{"compound": "LuGaB2O5N", "space_group": "P1", "system": "close pair", "method": "HISS", "calculated widest gap in the density of states around EF [eV]": 3.586, "calculated energy of the lowest unoccupied state relative to the highest occupied state [eV]": 3.586, "total magnetization of the cell [Bohr magnetons]": 2, "maximum atom-resolved spin moment [Bohr magnetons]": 0.569}
{"compound": "rutile IrO2(110) deposited on tetragonal PbClF(001)", "method": "r2SCAN+rVV10", "remark": "this method failed a lab check: work of separation", "work of separation W_sep [J/m2]": 0.851}
{"compound": "trigonal Se(10-10) deposited on cubic Si(110), fit 2", "method": "r2SCAN+rVV10 with HSE06 band edges", "valence band discontinuity ΔEv (positive if higher in Se) [eV]": 0.0179, "conduction band discontinuity ΔEc (positive if higher in Se) [eV]": 0.477}
{"compound": "cubic DyH2(111) deposited on bcc Nb(110)", "method": "r2SCAN+rVV10", "work of separation W_sep [J/m2]": 2.29, "minimum atom–atom distance between film and substrate [Å]": 1.99, "work function difference (DyH2 minus Nb) [eV]": -1.75}
{"compound": "hexagonal WFe2", "space_group": "P63/mmc", "method": "DFT-r2SCAN", "imaginary part of the interband dielectric function at 3 eV": 22, "imaginary part of the interband dielectric function at 5 eV": 14}
{"compound": "orthorhombic LaRh5Si2", "space_group": "Immm", "method": "DFT-r2SCAN", "elastic constant C11 [GPa]": 242, "elastic constant C12 [GPa]": 137, "elastic constant C13 [GPa]": 130, "elastic constant C22 [GPa]": 298, "elastic constant C23 [GPa]": 151, "elastic constant C33 [GPa]": 246}
{"compound": "tetragonal lithium nickelate (LiNiO2)", "space_group": "I41/amd", "method": "DFT-PBEsol", "average DOS within approximately ±0.2 eV of the Fermi level [states/eV per atom]": 0.305}
{"compound": "orthorhombic BaTbAgTe3", "space_group": "Cmcm", "method": "r2SCAN+rVV10", "shear modulus G [GPa]": 20.7, "E [GPa]": 53.2, "negative ratio of transverse to axial strain": 0.28, "mass density [g/cc]": 6.79, "incompressibility K [GPa]": 40.5, "AU": 1.1}
{"compound": "Sr4AgAu2", "space_group": "Cm", "method": "DFT-r2SCAN", "density of states at the Fermi energy including spin-orbit interaction [per eV per atom]": 0.64}
{"compound": "trigonal Pb2SiGe3", "space_group": "P3m1", "method": "DFT (LDA)", "average DOS within approximately ±0.4 eV of the Fermi level [states/eV per atom]": 0.115}
{"compound": "trigonal SrCu2GeSe4", "space_group": "P3221", "method": "DFT-r2SCAN", "median optical transition energy [eV]": 4.199}
{"compound": "triclinic C16H12BrNO5S", "space_group": "P-1", "method": "r2SCAN+rVV10 shifted to the HSE06 gap", "lowest photon energy with direct absorption coefficient α_dir ≥ 1 μm⁻¹ [eV]": 3.51, "calculated absorption onset relative to the band gap [eV]": 0.01, "lowest photon energy with direct absorption coefficient α_dir ≥ 10 μm⁻¹ [eV]": 3.60, "589 nm absorption coefficient due to k-conserving transitions [per μm]": 0.00, "ideal solar conversion efficiency of a 0.5 micron thick PV cell without phonon-assisted absorption [%]": 1.2}
{"compound": "tetragonal ScPd2Au", "space_group": "P4/mmm", "method": "DFT-r2SCAN", "elastic constant C11 [GPa]": 217, "elastic constant C12 [GPa]": 136, "elastic constant C13 [GPa]": 124, "elastic constant C33 [GPa]": 230, "elastic constant C44 [GPa]": 76.9, "elastic constant C66 [GPa]": 89.7}
{"compound": "ZrB2 on top of O-terminated diamond(111)", "method": "r2SCAN with HSE06 band edges", "remark": "this method failed its lab check", "Schottky barrier Φn [eV]": 4.15, "Schottky barrier Φp [eV]": 1.15}
{"compound": "orthorhombic Zr3Co2In2", "space_group": "Cmmm", "method": "DFT-r2SCAN", "Zr 4d electron count per atom (filled states)": 3.1, "normalized first moment of the occupied Zr 4d projected density of states about EF [eV]": -2.21, "Co 3d electron count per atom (filled states)": 7.8, "normalized first moment of the occupied Co 3d projected density of states about EF [eV]": -2.48, "In 5s electron count per atom (filled states)": 1.1, "normalized first moment of the occupied In 5s projected density of states about EF [eV]": -6.22}
{"compound": "cubic MgInBi", "space_group": "F-43m", "method": "DFT (LDA)", "frequency of the lowest Γ-point optical mode (negative values denote imaginary frequencies) [cm⁻¹]": 64.48}